First-principles data

## Hf5RbN6 (P-3m1)
r2SCAN meta-GGA results
conventional cell volume (Z = 2): 311.5 Å³

## NaCl-type SnS
DFT (PBEsol) results
unit cell volume (8 atoms): 189.0 Å³

## RbNiSe2 (I-4m2)
r2SCAN meta-GGA results
unit cell volume (8 atoms): 204.1 Å³
volume per atom: 25.51 Å³

## Au3K2RbSb2 (R-3m)
r²SCAN+rVV10 results
cell volume (hexagonal axes, 24 atoms): 722.2 Å³

## HfGeO4 (Cmmm)
MACE-MPA-0 (machine-learned potential) results
conventional cell volume: 134.3 Å³
number of atoms in the cell: 12

## GaCd2Au (R3m)
HSE06 hybrid DFT results
volume of the unit cell (hexagonal axes, Z = 3): 265.1 Å³

## V2Mg3O8 (Cmce)
r2SCAN meta-GGA results
cell volume: 571.9 Å³
number of atoms in the cell: 52

## Ir4CoAl5 (P4/mmm)
DFT (PBEsol) results
unit-cell volume (10 atoms): 129.5 Å³

## CuLa2S4 (I4/mmm)
SevenNet-0 (machine-learned potential) results
conventional cell volume (14 atoms): 306.1 Å³
volume per atom: 21.86 Å³

## ZnCuSr2O4 (P4/mmm)
SevenNet-l3i5 (machine-learned potential) results
unit cell volume (Z = 1): 131.5 Å³

## Cu2SrSiSe4 (Ama2)
r²SCAN+rVV10 results
cell volume V: 732.5 Å³
number of atoms in the cell: 32
volume per atom: 22.89 Å³

## RhTiSc (P-62m)
PET-OMAD-S (machine-learned potential) results
conventional cell volume (9 atoms): 157.4 Å³

## CoCrO3 (R-3)
r2SCAN meta-GGA results
cell volume V (hexagonal axes, Z = 6): 270.3 Å³

## MgCdZn2Se4 (P-42m)
r2SCAN meta-GGA results
cell volume: 200.4 Å³
number of formula units Z: 1

## CsPbBr3 (Cmcm)
SOGGA results
unit-cell volume: 736.4 Å³
number of atoms in the cell: 20

## Sr2As2O2S3 (C2/m)
MACE-MPA-0+D3(BJ) (machine-learned potential) results
conventional cell volume: 357.2 Å³
number of atoms in the cell: 18

## cubic perovskite MnSrO3
r2SCAN meta-GGA results
unit cell volume (5 atoms): 54.50 Å³
volume per atom: 10.90 Å³

## Mo4CrZrN6 (P3m1)
DFT (PBE) results
conventional cell volume (Z = 1): 122.1 Å³

## Ti3WSi8 (Amm2)
DFT (PBEsol) results
unit cell volume (24 atoms): 332.8 Å³

## SnSi7 (R3m)
DFT-LDA results
unit cell volume (hexagonal axes): 516.2 Å³
number of formula units Z: 3

## CsCl-type HgLi (Pm-3m)
PW91 results
conventional cell volume (2 atoms): 34.86 Å³
volume per atom: 17.43 Å³

## Pt2GeSi2 (P21/m)
PET-MAD-S 1.6 (machine-learned potential) results
cell volume: 170.2 Å³
number of formula units Z: 2

## Ga3O2N (Pmma)
r2SCAN meta-GGA results
volume of the conventional unit cell (Z = 2): 156.0 Å³

## Al4Cu (I4/mmm)
PBE+rVV10L results
unit cell volume (10 atoms): 152.2 Å³

## PtTa3B4 (P-6m2)
DFT (PBE) results
unit cell volume (8 atoms): 90.16 Å³

## W2Ta (P-3m1)
PET-OMat-S (machine-learned potential) results
conventional cell volume: 50.24 Å³
number of formula units Z: 1

## In2Ru8Sc5Hf (P2/m)
MACE-MPA-0 (machine-learned potential) results
conventional cell volume: 267.5 Å³
number of atoms in the cell: 16

## W7Mo (Im-3m)
r2SCAN meta-GGA results
unit cell volume: 254.2 Å³
number of atoms in the cell: 16
volume per atom: 15.89 Å³

## LuCuSn2 (P4/nmm)
r2SCAN meta-GGA results
unit cell volume (8 atoms): 170.9 Å³
volume per atom: 21.37 Å³

## Zr4C3Bi2 (P-3m1)
r2SCAN meta-GGA results
unit cell volume (Z = 1): 168.8 Å³

## Pt2AlCuF12 (P-1)
optB88-vdW results
cell volume V: 195.0 Å³
number of atoms in the cell: 16

## VCuRbN2 (P-4m2)
DFT (PBEsol) results
cell volume: 78.51 Å³
number of formula units Z: 1